At the PBEsol+DMFT level, NiPt2Cu4 [R3m] shows an electronic heat capacity coefficient γ of 24.115 mJ/(mol K²).
At the PBEsol+DMFT level, the (001) surface of Ca2RhN2 [I4/mmm] (6.1 Å film) shows an electronic heat capacity coefficient γ of 15.630 mJ/(mol K²).
At the PBEsol+DMFT level, Y3Fe2Mg [P4/mmm] shows an electronic heat capacity coefficient γ of 43.482 mJ/(mol K²).
According to PBEsol+DMFT, TaTi2Se6 [C2/m] has an electronic heat capacity coefficient γ of 10.179 mJ/(mol K²).
According to PBEsol+DMFT, ScRhPtAu [Pmmm] has an electronic heat capacity coefficient γ of 9.096 mJ/(mol K²).
At the PBEsol+DMFT level, V2Al [Fmmm] shows an electronic heat capacity coefficient γ of 7.182 mJ/(mol K²).
At the PBEsol+DMFT level, LaCoNiP2 [I-4m2] (-1% biaxial strain in the (001) plane) shows an electronic heat capacity coefficient γ of 20.740 mJ/(mol K²).
According to PBEsol+DMFT, Zr2TiNi [P4/mmm] has an electronic heat capacity coefficient γ of 10.192 mJ/(mol K²).
At the PBEsol+DMFT level, PdCuPSeS [Cmc2_1] shows an electronic heat capacity coefficient γ of 2.980 mJ/(mol K²).
At the PBEsol+DMFT level, niobium metal (Nb) shows an electronic heat capacity coefficient γ of 3.867 mJ/(mol K²). As measured, it has a Sommerfeld coefficient of 7.8 mJ/(mol K²) (normal state, low-temperature specific heat).
According to PBEsol+DMFT, VNb2Pt [P4_2/mmc] has an electronic heat capacity coefficient γ of 23.448 mJ/(mol K²).
At the PBEsol+DMFT level, NaLiCuF6 [P-31m] shows an electronic heat capacity coefficient γ of 4.545 mJ/(mol K²).
According to PBEsol+DMFT, Fe2SnGe [Immm] has an electronic heat capacity coefficient γ of 5.172 mJ/(mol K²).
According to PBEsol+DMFT, MoIr5Al4 [P4/mmm] has an electronic heat capacity coefficient γ of 7.23 mJ/(mol K²).
According to PBEsol+DMFT, TiW2N [P4/nmm] has an electronic heat capacity coefficient γ of 6.356 mJ/(mol K²).
At the PBEsol+DMFT level, the (110) surface of Fe5GaAl4 [P4/mmm] (4.0 Å film) shows an electronic heat capacity coefficient γ of 158.6 mJ/(mol K²).